| formula | symmetry | method | C_V at 50 K [J/(mol K)] | C_V at 100 K [J/(mol K)] | C_V at 200 K [J/(mol K)] | C_V at 298 K [J/(mol K)] | C_V at 600 K [J/(mol K)] | C_V at 1000 K [J/(mol K)] |
|---|---|---|---|---|---|---|---|---|
| orthorhombic Li2PO2N | Cmc2_1, no. 36 | r²SCAN | 5.4 | 23.4 | 65.4 | 93.0 | 128.4 | 141.0 |
| monoclinic copper tungsten oxide (Cu2WO5) | C2/m, no. 12 | r²SCAN | 36.0 | 77.6 | 127.2 | 153.6 | 183.2 | 193.6 |
| NaMn(SCN)3·3H2O | P-3 | r2SCAN+rVV10 | 80 | 172 | 274 | 324 | 388 | 426 |
| orthorhombic calcium gold nitride (Ca2AuN) | Cmcm, no. 63 | r²SCAN | 28.4 | 54.8 | 80.8 | 90.0 | 97.2 | 98.8 |
| orthorhombic dysprosium chromite (DyCrO3) | - | r2SCAN+U | 12.5 | 35.0 | 73.5 | 94.5 | 115.5 | 121.5 |
| orthorhombic silver copper vanadium oxide (AgCuVO4) | Pnma, no. 62 | r²SCAN | 33.6 | 71.4 | 114.8 | 136.5 | 161.7 | 169.4 |
| hexagonal La-Cu compound LaCu2 | P6/mmm, no. 191 | r²SCAN | 35.4 | 59.4 | 70.5 | 72.9 | 74.4 | 74.7 |
| monoclinic strontium palladium oxide (Sr3Pd2O6) | C2/c, no. 15 | r²SCAN | 42 | 106 | 186 | 224 | 260 | 268 |